{"compound": "rutile-type MgH2", "system": "under 3 GPa", "method": "PBEsol", "remark": "doubtful", "basal-plane linear expansion coefficient α⊥ at 300 K [×10⁻⁶ K⁻¹]": -1.736, "Grüneisen coefficient at a temperature of 300 K": 0.083}